| compound | space group | functional | result |
|---|---|---|---|
| NdAu₂In₄ | Pnma | DFT-r2SCAN | Nd 5d electron count per atom (filled states) 2.3; Nd 5d-band center vs. EF (occupied states) -2.49 eV; Au 5d electron count per atom (filled states) 9.5; Au 5d-band center vs. EF (occupied states) -5.33 eV; In 5s electron count per atom (filled states) 1.2; In 5s-band center vs. EF (occupied states) -5.85 eV |
| Sc₄PdTe | Pnma | DFT-r2SCAN | Te 5p electron count per atom (filled states) 4.6; Te 5p-band center vs. EF (occupied states) -4.54 eV |
| C₁₃H₁₆ClN₅O₃PtS | P1̄ | r2SCAN+rVV10 | N 2p electron count per atom (filled states) 3.3; centroid of the occupied N 2p PDOS (E_VBM = 0) -6.47 eV; H 1s electron count per atom (filled states) 0.6; centroid of the occupied H 1s PDOS (E_VBM = 0) -6.26 eV; S 3p electron count per atom (filled states) 3.8; centroid of the occupied S 3p PDOS (E_VBM = 0) -4.10 eV |
| LuBiO4 | I41/a | DFT-r2SCAN | Lu 5d electron count per atom (filled states) 1.1; centroid of the occupied Lu 5d PDOS (E_VBM = 0) -2.57 eV; Lu 4f electron count per atom (filled states) 14; centroid of the occupied Lu 4f PDOS (E_VBM = 0) -1.49 eV; Bi 6s electron count per atom (filled states) 1.0; centroid of the occupied Bi 6s PDOS (E_VBM = 0) -8.48 eV |
| CuPdTeO6 | C2/c | r2SCAN+U | Cu 3d electron count per atom (filled states) 9.1; centroid of the occupied Cu 3d PDOS (E_VBM = 0) -3.88 eV; Pd 4d electron count per atom (filled states) 7.8; centroid of the occupied Pd 4d PDOS (E_VBM = 0) -3.94 eV; Te 5s electron count per atom (filled states) 0.7; centroid of the occupied Te 5s PDOS (E_VBM = 0) -9.85 eV |
| orthorhombic TcF₆ | - | r2SCAN+rVV10 | Tc 4d electron count per atom (filled states) 4.0; centroid of the occupied Tc 4d PDOS (E_VBM = 0) -6.28 eV; F 2p electron count per atom (filled states) 5.4; centroid of the occupied F 2p PDOS (E_VBM = 0) -4.29 eV |
| SrIn₂Sn₆ | Cmmm | DFT-r2SCAN | Sn 5p electron count per atom (filled states) 2.6; Sn 5p-band center vs. EF (occupied states) -2.83 eV |
| Y₂RhGeSi | C2/m | DFT-r2SCAN | Ge 4p electron count per atom (filled states) 3.0; Ge 4p-band center vs. EF (occupied states) -2.57 eV; Si 3p electron count per atom (filled states) 2.8; Si 3p-band center vs. EF (occupied states) -3.38 eV |
| MgZnSi2O6 | Pbca | DFT-r2SCAN | Zn 3d electron count per atom (filled states) 9.9; centroid of the occupied Zn 3d PDOS (E_VBM = 0) -4.06 eV; Si 3p electron count per atom (filled states) 0.9; centroid of the occupied Si 3p PDOS (E_VBM = 0) -4.50 eV; O 2p electron count per atom (filled states) 5.3; centroid of the occupied O 2p PDOS (E_VBM = 0) -2.73 eV |
| Fr₂In₃ | I4/mmm | DFT-r2SCAN | In 5s electron count per atom (filled states) 1.2; In 5s-band center vs. EF (occupied states) -5.18 eV; In 5p electron count per atom (filled states) 2.2; In 5p-band center vs. EF (occupied states) -2.24 eV |
| TiCoRhAl | F-43m | DFT-r2SCAN | Ti 3d electron count per atom (filled states) 2.8; Ti 3d-band center vs. EF (occupied states) -2.65 eV; Co 3d electron count per atom (filled states) 7.9; Co 3d-band center vs. EF (occupied states) -2.32 eV; Rh 4d electron count per atom (filled states) 8.4; Rh 4d-band center vs. EF (occupied states) -3.52 eV |
| Ba₂RhPtGe | P4/nmm | DFT-r2SCAN | Ba 5p electron count per atom (filled states) 6.0; Ba 5p-band center vs. EF (occupied states) -13.80 eV; Rh 4d electron count per atom (filled states) 8.4; Rh 4d-band center vs. EF (occupied states) -2.89 eV; Pt 5d electron count per atom (filled states) 9.5; Pt 5d-band center vs. EF (occupied states) -2.70 eV |
| CoRh₄Zn₂Sn | P4/mmm | DFT-r2SCAN | Sn 5s electron count per atom (filled states) 1.3; Sn 5s-band center vs. EF (occupied states) -8.74 eV; Sn 5p electron count per atom (filled states) 2.8; Sn 5p-band center vs. EF (occupied states) -4.52 eV |
| AgGa₅Te₈ | C2 | r2SCAN+rVV10 | Ag 4d electron count per atom (filled states) 9.9; centroid of the occupied Ag 4d PDOS (E_VBM = 0) -3.90 eV; Ga 4s electron count per atom (filled states) 1.2; centroid of the occupied Ga 4s PDOS (E_VBM = 0) -7.28 eV; Ga 4p electron count per atom (filled states) 1.9; Te 5s electron count per atom (filled states) 1.7 |
| BaSn₂VF₈ | P1̄ | r2SCAN+U | Ba 5p electron count per atom (filled states) 5.9; centroid of the occupied Ba 5p PDOS (E_VBM = 0) -13.25 eV; Sn 5s electron count per atom (filled states) 1.6; centroid of the occupied Sn 5s PDOS (E_VBM = 0) -5.56 eV; Sn 5p electron count per atom (filled states) 1.0; centroid of the occupied Sn 5p PDOS (E_VBM = 0) -5.64 eV |
| HfS₂ | R3̄m | r2SCAN+rVV10 | Hf 5d electron count per atom (filled states) 2.6; S 3p electron count per atom (filled states) 4.6; centroid of the occupied S 3p PDOS (E_VBM = 0) -2.46 eV |
| Sc6IrTe2 | P-62m | DFT-r2SCAN | Sc 3d electron count per atom (filled states) 1.9; Sc 3d-band center vs. EF (occupied states) -1.74 eV; Ir 5d electron count per atom (filled states) 8.1; Ir 5d-band center vs. EF (occupied states) -3.18 eV; Te 5s electron count per atom (filled states) 1.7; Te 5s-band center vs. EF (occupied states) -12.84 eV |
| Ti2Mn3Ge | P63/mmc | DFT-r2SCAN | Ti 3d electron count per atom (filled states) 2.9; Ti 3d-band center vs. EF (occupied states) -1.57 eV; Mn 3d electron count per atom (filled states) 5.8; Mn 3d-band center vs. EF (occupied states) -2.55 eV; Ge 4s electron count per atom (filled states) 1.4; Ge 4s-band center vs. EF (occupied states) -9.64 eV |
| Pt₂RhS₄ | Imma | DFT-r2SCAN | Pt 5d electron count per atom (filled states) 8.5; Pt 5d-band center vs. EF (occupied states) -3.83 eV; Rh 4d electron count per atom (filled states) 7.9; Rh 4d-band center vs. EF (occupied states) -3.01 eV; S 3p electron count per atom (filled states) 4.4; S 3p-band center vs. EF (occupied states) -4.76 eV |
| Pb3Zn3V2PoO14 | P321 | DFT-r2SCAN | V 3d electron count per atom (filled states) 3.0; centroid of the occupied V 3d PDOS (E_VBM = 0) -3.11 eV; Po 6p electron count per atom (filled states) 1.3; centroid of the occupied Po 6p PDOS (E_VBM = 0) -4.71 eV; O 2p electron count per atom (filled states) 5.0; centroid of the occupied O 2p PDOS (E_VBM = 0) -2.22 eV |
| WCr₃B₄ | Imm2 | DFT-r2SCAN | W 5d electron count per atom (filled states) 4.9; W 5d-band center vs. EF (occupied states) -4.28 eV; Cr 3d electron count per atom (filled states) 5.1; Cr 3d-band center vs. EF (occupied states) -2.81 eV; B 2p electron count per atom (filled states) 2.5; B 2p-band center vs. EF (occupied states) -5.46 eV |
| Ba2Pt4ZnGe3 | P-4m2 | DFT-r2SCAN | Ge 4s electron count per atom (filled states) 1.6; Ge 4s-band center vs. EF (occupied states) -8.76 eV; Ge 4p electron count per atom (filled states) 3.1; Ge 4p-band center vs. EF (occupied states) -3.47 eV |
| Na2ZrSn3Se6 | C2/m | r2SCAN+rVV10 | Zr 4d electron count per atom (filled states) 2.7; Sn 5s electron count per atom (filled states) 1.9; centroid of the occupied Sn 5s PDOS (E_VBM = 0) -6.16 eV; Sn 5p electron count per atom (filled states) 1.7; Se 4p electron count per atom (filled states) 4.7; centroid of the occupied Se 4p PDOS (E_VBM = 0) -3.24 eV |
| RbPaOS₂ | P2₁/m | r2SCAN+rVV10 | Rb 4p electron count per atom (filled states) 6.0; centroid of the occupied Rb 4p PDOS (E_VBM = 0) -9.20 eV; Pa 6d electron count per atom (filled states) 2.3; centroid of the occupied Pa 6d PDOS (E_VBM = 0) -3.16 eV; Pa 5f electron count per atom (filled states) 1.6; centroid of the occupied Pa 5f PDOS (E_VBM = 0) -1.39 eV |